Computed values

When In2Al2PAs3 (Pmm2) is calculated with HSE06, the unit cell volume is 198.7 Å³ and the number of atoms in the cell is 8.
When Ga5AlP5As (Cm) is calculated with PBE, the unit cell volume is 525.3 Å³, the number of formula units Z is 2 and the volume per atom is 21.89 Å³.
When cesium iodate (CsIO3) (R3m) is calculated with rSCAN, the unit cell volume (hexagonal axes) is 303.7 Å³ and the number of atoms in the cell is 15.
We ran PBEsol on stannite-type copper zinc germanium sulfide and found that its cell volume V (Z = 2) is 291.3 Å³ and its volume per atom is 18.20 Å³.
When MgHf3N4 (R-3m) is calculated with r²SCAN, the unit cell volume (hexagonal axes) is 272.6 Å³ and the number of formula units Z is 3.
We ran SevenNet-l3i5+D3(BJ) (machine-learned potential) on SbAlO3 (R3m) and found that its cell volume V (hexagonal axes, 15 atoms) is 171.4 Å³.
When VRuCo2 (P4/mmm) is calculated with BEEF-vdW, the unit-cell volume is 47.67 Å³ and the number of atoms in the cell is 4.
We ran r²SCAN on PtGaO4 (I4_1md) and found that its conventional cell volume is 250.8 Å³ and its number of formula units Z is 4.
We ran r²SCAN on InAlN2 (C2/m) and found that its unit-cell volume is 255.8 Å³, its number of atoms in the cell is 24 and its volume per atom is 10.66 Å³.
When Bi2S2Se (Immm) is calculated with WC, the unit cell volume (Z = 2) is 305.2 Å³.
When CdAg2Ge (Fm-3m) is calculated with PBE, the unit cell volume is 309.8 Å³ and the number of formula units Z is 4.
When Ba4TiMn3O12 (Cmmm) is calculated with PBE+U, the volume of the unit cell is 512.0 Å³ and the number of formula units Z is 2.
When Cr2MnGaC (P4/mmm) is calculated with r²SCAN, the volume of the conventional unit cell (5 atoms) is 63.50 Å³.
We ran rigid-ion Morse (force field) on zinc metagermanate (ZnGeO3) (R-3) and found that its unit cell volume (hexagonal axes, 60 atoms) is 590.5 Å³.
When Sr3Pd7Ag2 (R-3m) is calculated with r²SCAN, the unit cell volume (hexagonal axes, 36 atoms) is 716.0 Å³.
We ran PET-OMAD-S (machine-learned potential) on L12 Ag3Mg and found that its unit cell volume is 67.72 Å³, its number of formula units Z is 1 and its volume per atom is 16.93 Å³.
When Sr4ZnIr3O12 (P-1) is calculated with r²SCAN, the unit cell volume (20 atoms) is 246.0 Å³ and the volume per atom is 12.30 Å³.
We ran r2SCAN+rVV10 on Ti3NbFe2 (P4/mmm) and found that its cell volume (Z = 1) is 85.22 Å³ and its volume per atom is 14.20 Å³.
We ran PBEsol on Al2BP2As (I-4m2) and found that its unit cell volume is 215.7 Å³ and its number of atoms in the cell is 12.
When Ca2SbBr (I4_1/amd) is calculated with r²SCAN, the unit cell volume is 504.6 Å³ and the number of atoms in the cell is 16.
We ran rigid-ion Morse (force field) on TiSi3O8 (C2/m) and found that its unit-cell volume (Z = 2) is 212.4 Å³.
We ran r²SCAN on Y2CoPtSi4 (Amm2) and found that its volume of the unit cell (16 atoms) is 272.6 Å³.
When ZnAl2HfN4 (I-42m) is calculated with r2SCAN+SOC, the unit cell volume (Z = 2) is 189.4 Å³.
When SrCuBiSe3 (P21/m) is calculated with HSE06, the unit cell volume is 318.9 Å³, the number of atoms in the cell is 12 and the volume per atom is 26.58 Å³.
We ran r²SCAN on LiCuAl (P6_3/mmc) and found that its conventional cell volume is 81.60 Å³, its number of formula units Z is 2 and its volume per atom is 13.60 Å³.
We ran r²SCAN on FeMnCo2Ni8 (P-31m) and found that its unit cell volume is 130.5 Å³ and its number of formula units Z is 1.
When Sc3ZrN3 (I-43m) is calculated with r²SCAN, the unit cell volume (56 atoms) is 747.0 Å³.
We ran PET-OMat-S (machine-learned potential) on Zr2TeSe (P2_1/m) and found that its volume of the conventional unit cell is 179.0 Å³ and its number of formula units Z is 2.
When YGaO3 (R-3c) is calculated with PBE, the unit-cell volume (hexagonal axes, Z = 6) is 340.9 Å³ and the volume per atom is 11.36 Å³.
When Pt4NiAlCo4 (Cmmm) is calculated with PET-OMat-S (machine-learned potential), the unit cell volume is 263.1 Å³, the number of atoms in the cell is 20 and the volume per atom is 13.15 Å³.
When ErTlSeTe (R3m) is calculated with MACE-MPA-0 (machine-learned potential), the unit-cell volume (hexagonal axes, 12 atoms) is 383.8 Å³.
We ran HSE06 on TiV5 (P2/m) and found that its unit cell volume is 82.47 Å³, its number of atoms in the cell is 6 and its volume per atom is 13.74 Å³.